* GaCrSe2 [R-3m]: DFT (PBE) maximum local magnetic moment 2.97 μ_B, magnetisation μ<sub>0M</sub> 0.43 T, unsigned degree of spin polarisation at E<sub>F</sub> 88 %, energy of the lowest non-ferromagnetic order relative to the ferromagnetic state 20 meV per magnetic atom